Simulation summary

- tetragonal Mg₃Zn₂In (110) surface (space group P4/mmm), film thickness 6.9 Å: hybrid DFT (HSE06) (remark: doubtful: it includes the strain energy of another functional's geometry) surface energy 0.70 J/m²
- β-RbMnCl₃·2H₂O (021) surface, outermost layer Cl₀.₅H (out of ClH), subsurface half a layer of RbMnClH₂O₂, 0.5 Cl (out of ClH) and ClH: r²SCAN+U surface energy 0.16 J/m²
- orthorhombic Zr₃CuN (130) surface (space group Cmcm): DFT (r2SCAN) surface energy 1.83 J/m²
- cubic TmNi₄In (100) surface (space group F-43m), outermost layer half a layer of Tm, subsurface 2 Ni: DFT (r2SCAN) surface energy 1.82 J/m²
- cubic Cs₄AgI₃ (111) surface (space group Im-3m): DFT (r2SCAN) surface energy 0.17 J/m²
- Tl2AlGe3SiBO12 (space group I-4), (100) surface: DFT (r2SCAN) surface energy 0.72 J/m²
- trigonal Ti₃O (10-10) surface (space group P-31c), outermost layer Ti₄O, subsurface Ti₄O₂: DFT (r2SCAN) surface energy 2.32 J/m²
- tetragonal Nb₇Ru (100) surface (space group I4/mmm), film thickness 9.1 Å: PET-OMat-S (machine-learned potential) surface energy 2.19 J/m²
- monoclinic Li₃CuHgZnSnSiS₈ (101) surface (space group P2): DFT (r2SCAN) surface energy 0.57 J/m²
- monoclinic Ge₃Se₄ (110) surface (space group C2/m), film thickness 10.7 Å: DFT (r2SCAN) surface energy 0.09 J/m²
- monoclinic BaSn₃S₄ (110) surface (space group P2₁/m): r²SCAN+rVV10 surface energy 0.45 J/m²
- monoclinic Ba₈ZnGa₂ (110) surface (space group C2/m), film thickness 5.5 Å: hybrid DFT (HSE06) (remark: doubtful: it includes the strain energy of another functional's geometry) surface energy 0.23 J/m²